| Crystal | Space group | Case | Theory | Average Mössbauer isomer shift (IS) referenced to ruthenium metal [mm/s] |
|---|---|---|---|---|
| V5Ru6Pd | Immm | 99Ru Mössbauer spectrum | r2SCAN meta-GGA | 0.01 |
| Ru3Zr2Sc | P4/mmm | 99Ru Mössbauer effect | r2SCAN meta-GGA | -0.07 |
| Pt3Rh2Ru4 | C2/m | 99Ru Mössbauer effect | r2SCAN meta-GGA | -0.12 |
| Ru5CrHf6 | Immm | 99Ru Mössbauer effect | r2SCAN meta-GGA | -0.07 |
| ScRu3Ga2 | P-3m1 | 99Ru Mössbauer spectrum | r2SCAN meta-GGA | -0.48 |
| YRuIn | P21/m | 99Ru Mössbauer spectrum | r2SCAN meta-GGA | -0.21 |